| Compound | Space group | Functional | Result |
|---|---|---|---|
| Ag2Fe(BO3)2 | P-1 | r2SCAN+U | electrons per atom (filled shells, Ag 4d) 9.7; band centre from the Fermi level (filled shells, Ag 4d) -2.54 eV; electrons per atom (filled shells, Fe 3d) 5.6; band centre from the Fermi level (filled shells, Fe 3d) -6.36 eV; electrons per atom (filled shells, B 2p) 1.0; band centre from the Fermi level (filled shells, B 2p) -5.22 eV |
| Li4Ni3Co3Sn2O16 | Cm | r2SCAN+U | electrons per atom (filled shells, Sn 5p) 0.9; band centre from the valence band top (filled shells, Sn 5p) -4.64 eV; electrons per atom (filled shells, O 2p) 5.0; band centre from the valence band top (filled shells, O 2p) -3.32 eV |
| Cu2GeTe3 | Imm2 | r2SCAN+rVV10 | electrons per atom (filled shells, Cu 3d) 9.8; band centre from the Fermi level (filled shells, Cu 3d) -2.72 eV; electrons per atom (filled shells, Ge 4s) 1.5; band centre from the Fermi level (filled shells, Ge 4s) -9.58 eV; electrons per atom (filled shells, Ge 4p) 2.4; electrons per atom (filled shells, Te 5s) 1.8 |
| PrPm3Sm2N6 | C2/m | r²SCAN | electrons per atom (filled shells, N 2p) 4.1; band centre from the valence band top (filled shells, N 2p) -1.57 eV |
| YNiCu2 | R3m | r²SCAN | electrons per atom (filled shells, Y 4d) 2.2; band centre from the Fermi level (filled shells, Y 4d) -2.43 eV; electrons per atom (filled shells, Ni 3d) 9.0; band centre from the Fermi level (filled shells, Ni 3d) -1.67 eV; electrons per atom (filled shells, Cu 3d) 9.7; band centre from the Fermi level (filled shells, Cu 3d) -3.24 eV |
| KLiBaF4 | Cmcm | r²SCAN | electrons per atom (filled shells, K 3p) 6.0; band centre from the valence band top (filled shells, K 3p) -9.72 eV; electrons per atom (filled shells, Ba 5p) 5.9; band centre from the valence band top (filled shells, Ba 5p) -8.59 eV; electrons per atom (filled shells, F 2p) 5.8; band centre from the valence band top (filled shells, F 2p) -0.95 eV |
| Zr2ON2 | P1 | r²SCAN | electrons per atom (filled shells, Zr 4d) 1.9; band centre from the valence band top (filled shells, Zr 4d) -3.21 eV; electrons per atom (filled shells, O 2p) 4.9; band centre from the valence band top (filled shells, O 2p) -4.01 eV; electrons per atom (filled shells, N 2p) 4.2; band centre from the valence band top (filled shells, N 2p) -2.10 eV |
| C3HI2NS | P21/c | r2SCAN+rVV10 | electrons per atom (filled shells, S 3p) 3.7; band centre from the valence band top (filled shells, S 3p) -3.94 eV; electrons per atom (filled shells, I 5p) 4.8; band centre from the valence band top (filled shells, I 5p) -2.06 eV |
| NiRh4Zn2Ge | P4/mmm | r²SCAN | electrons per atom (filled shells, Ge 4s) 1.4; band centre from the Fermi level (filled shells, Ge 4s) -9.97 eV; electrons per atom (filled shells, Ge 4p) 2.9; band centre from the Fermi level (filled shells, Ge 4p) -4.85 eV |
| Y2AgAu4Al3 | P-4m2 | r²SCAN | electrons per atom (filled shells, Al 3p) 2.5; band centre from the Fermi level (filled shells, Al 3p) -3.29 eV |
| ScMgRh4In2 | P4/mmm | r²SCAN | electrons per atom (filled shells, Sc 3d) 1.7; band centre from the Fermi level (filled shells, Sc 3d) -2.49 eV; electrons per atom (filled shells, Rh 4d) 8.5; band centre from the Fermi level (filled shells, Rh 4d) -2.21 eV; electrons per atom (filled shells, In 5s) 1.2; band centre from the Fermi level (filled shells, In 5s) -6.39 eV |
| La2Cu4Ga3Ge | P-4m2 | r²SCAN | electrons per atom (filled shells, Ga 4s) 1.3; band centre from the Fermi level (filled shells, Ga 4s) -6.32 eV; electrons per atom (filled shells, Ga 4p) 2.4; band centre from the Fermi level (filled shells, Ga 4p) -2.41 eV; electrons per atom (filled shells, Ge 4s) 1.4; band centre from the Fermi level (filled shells, Ge 4s) -8.61 eV |
| C12H13NO8 | P-1 | r2SCAN+rVV10 | electrons per atom (filled shells, N 2p) 3.9; band centre from the valence band top (filled shells, N 2p) -6.82 eV |
| Cu5AuZnGa2 | Cmc21 | r²SCAN | electrons per atom (filled shells, Ga 4s) 1.4; band centre from the Fermi level (filled shells, Ga 4s) -6.87 eV; electrons per atom (filled shells, Ga 4p) 2.7; band centre from the Fermi level (filled shells, Ga 4p) -3.98 eV |
| Sr6AuZn2 | C2/m | r²SCAN | electrons per atom (filled shells, Au 5d) 9.9; band centre from the Fermi level (filled shells, Au 5d) -4.55 eV; electrons per atom (filled shells, Zn 3d) 10; band centre from the Fermi level (filled shells, Zn 3d) -7.29 eV |
| NaGd3Ti2Sb2O14 | C2/m | r²SCAN | electrons per atom (filled shells, Gd 5d) 1.1; band centre from the valence band top (filled shells, Gd 5d) -2.52 eV; electrons per atom (filled shells, Gd 4f) 7.1; band centre from the valence band top (filled shells, Gd 4f) -2.39 eV; electrons per atom (filled shells, Ti 3d) 1.9; band centre from the valence band top (filled shells, Ti 3d) -3.45 eV |